Formula, System, Theory, Remark, Charge-state transition level (0/-) referenced to the VBM [eV], Charge-state transition level (0/-) under the CBM [eV], Charge-state transition level (-/2-) referenced to the VBM [eV], Charge-state transition level (-/2-) under the CBM [eV], Charge-state transition level (0/2-) referenced to the VBM [eV], Charge-state transition level (0/2-) under the CBM [eV]
amorphous Al2O3, "In on Al's site, mean over sites", HSE06 hybrid DFT, this method failed its lab check; a learned potential made the glass, 5.19, 0.27, 4.02, 1.44, 4.61, 0.86